crystal & symmetry & case & functional & thermoelectric power for 10²¹ holes/cm³ at 600 K assuming a constant relaxation time [uV/K] & conductivity mass for p-type doping of 10²¹ cm⁻³ at 600 K [m_e] & N$_{v}$*K* (p = 10²¹ cm⁻³, T = 600 K) & p-type PF_max (600 K, τ = 10 fs) [μW/(cm K²)] & best-axis power factor S²σ at optimal hole doping at 600 K for a relaxation time of 10 fs [μW/(cm K²)] & thermoelectric power factor (PF) anisotropy ratio, best/worst axis, with hole doping optimised for the best axis (T = 600 K) \\
\hline
Cd$_{2}$Ni$_{3}$O$_{8}$ & C2/m, no. 12 & temperature: 600, bands: hse06, doping: 21 & Boltzmann transport at a constant relaxation time (r²SCAN's bands fitted to HSE06's, with spin-orbit coupling) & 171 & 3.82 & 1.0 & 21.6 & 36.2 & 7.2 \\